First-principles data

| Compound | Space group | Functional | Electronic density of states at the Fermi level N(E_F) [per eV per atom] |
|---|---|---|---|
| Fe₄MoHf | F-43m | r2SCAN meta-GGA | 0.82 |
| CoGd₆Te₂ | P-62m | r²SCAN+rVV10 | 0.80 |
| ZnPdScY | P4mm | r2SCAN meta-GGA | 0.59 |
| Fe₃MnSi₄ | R3 | r2SCAN meta-GGA | 0.53 |
| Sr3Rh4Sn13 | Pm-3n | r2SCAN meta-GGA | 0.48 |
| PuRb₂O₅ | P4/mmm | r2SCAN meta-GGA | 0.41 |
| antiperovskite Sc3AlC | Pm-3m | r2SCAN meta-GGA | 0.094 |
| Rh₂Ni₂W | C2/m | r2SCAN meta-GGA | 1.15 |
| Ga₄Ni₅Nb | P4/mmm | r2SCAN meta-GGA | 0.54 |
| Ba3In3Ga8 | Immm | r2SCAN meta-GGA | 0.35 |
| Ag₂MgSc₃ | P4/mmm | r2SCAN meta-GGA | 0.80 |
| Au₆ScY | Pmm2 | r2SCAN meta-GGA | 0.37 |